Calculated properties

Cu2ZrTe3 (No. 12), Te monovacancy (V_Te), 4i site at (0.42, 0, 0.64), under the growth conditions most favorable for the defect by r2SCAN+rVV10 with HSE06 band edges (remark: further charges may be stable) -> defect formation energy at the valence band maximum (q = +2) 2.58 eV, defect formation energy at the valence band maximum (q = +1) 2.73 eV
NbOF3 (niobium oxytrifluoride) (No. 63), O monovacancy (V_O), at the defect's most favorable μ limit by r2SCAN+rVV10 with HSE06 band edges -> defect formation energy at the valence band maximum (q = +1) -3.28 eV
CaCo2O4 (Pnma), Co on Ca's site, in the growth that favours it most by r2SCAN with HSE06 band edges -> defect formation energy at the valence band maximum (q = +1) 0.96 eV
BaLa2PtO5 (No. 127), Zr on the La site (Zr_La), at the defect's most favorable μ limit by r2SCAN with HSE06 band edges (remark: further charges may be stable) -> defect formation energy at the valence band maximum (q = +1) 0.87 eV, defect formation energy at the valence band maximum (q = 0) 3.67 eV, defect formation energy at the valence band maximum (q = -1) 6.36 eV, defect formation energy at the valence band maximum (q = -2) 9.37 eV, defect formation energy at the valence band maximum (q = -3) 12.09 eV
β-calcium nitride, Co on the Ca site (Co_Ca), at the defect's most favorable μ limit by r2SCAN with HSE06 band edges -> defect formation energy at the valence band maximum (q = +3) -0.33 eV, defect formation energy at the valence band maximum (q = +2) 0.07 eV, defect formation energy at the valence band maximum (q = +1) 0.70 eV, defect formation energy at the valence band maximum (q = 0) 1.75 eV, defect formation energy at the valence band maximum (q = -1) 3.27 eV
half-Heusler ScNiBi, C on the Bi site (C_Bi), at the defect's most favorable μ limit by r2SCAN with HSE06 band edges -> defect formation energy at the valence band maximum (q = +1) 4.43 eV, defect formation energy at the valence band maximum (q = 0) 4.09 eV, defect formation energy at the valence band maximum (q = -1) 4.10 eV
sodalite-type Mg4P6N12S, interstitial S (S_i), at the defect's most favorable μ limit by r2SCAN with HSE06 band edges -> defect formation energy at the valence band maximum (q = -2) 11.65 eV
Sr6SeS5 (C2/m), F on Se's site, in the growth that favours it most by r2SCAN+rVV10 with HSE06 band edges -> defect formation energy at the valence band maximum (q = +1) -2.04 eV, defect formation energy at the valence band maximum (q = 0) 1.18 eV, defect formation energy at the valence band maximum (q = -1) 4.96 eV